First-principles data

We ran PET-OMAD-S (machine-learned potential) on LaInS2 (R3m) and found that its unit cell volume (hexagonal axes, Z = 3) is 327.3 Å³ and its volume per atom is 27.27 Å³.
When Li3Al2 (R-3m) is calculated with revPBE+D3, the unit cell volume (hexagonal axes, 15 atoms) is 217.7 Å³.
We ran PET-OMat-S (machine-learned potential) on Sc3Zr2TiCo6 (Cmmm) and found that its unit cell volume is 368.5 Å³ and its number of atoms in the cell is 24.
We ran DFT-PBEsol on LaY3Ni4 (Cm) and found that its unit cell volume is 317.6 Å³ and its number of formula units Z is 2.
We ran DFT-PBEsol on rutile-type ZrO2 (P42/mnm) and found that its unit cell volume (6 atoms) is 75.80 Å³.
When C15H14N2O4 (C2/c) is calculated with r2SCAN+rVV10, the unit cell volume is 1271 Å³ and the number of atoms in the cell is 140.
When In6AlSb7 (R3) is calculated with SevenNet-0+D3(BJ) (machine-learned potential), the unit cell volume (hexagonal axes, 42 atoms) is 1437 Å³.
When Gd3FeAl5 (C2/m) is calculated with DFT-r2SCAN, the unit cell volume (Z = 4) is 720.0 Å³.
When MoWIrCu (F222) is calculated with DFT-r2SCAN, the unit cell volume is 228.4 Å³ and the number of formula units Z is 4.
When K2Ni3S4 (Fddd) is calculated with DFT-PBE, the unit cell volume (Z = 8) is 1562 Å³.
We ran DFT-r2SCAN on TiV3Rh2Pt2 (Fmmm) and found that its unit cell volume is 447.8 Å³ and its number of formula units Z is 4.
We ran MACE-MPA-0 (machine-learned potential) on double perovskite Sr2LuBiO6 and found that its unit cell volume (Z = 2) is 298.0 Å³.
When Y6FeTe2 (P-62m) is calculated with DFT-PBE, the unit cell volume is 241.7 Å³, the number of atoms in the cell is 9 and the volume per atom is 26.85 Å³.
We ran rigid-ion Morse (force field) on TiSi3O8 (P3m1) and found that its unit cell volume (12 atoms) is 221.8 Å³.
When CoCu11 (C2/m) is calculated with DFT-HSE06, the unit cell volume (Z = 2) is 289.3 Å³ and the volume per atom is 12.05 Å³.
When Na5Mg12Al12 (I-43m) is calculated with DFT-PBEsol, the unit cell volume is 1192 Å³ and the number of atoms in the cell is 58.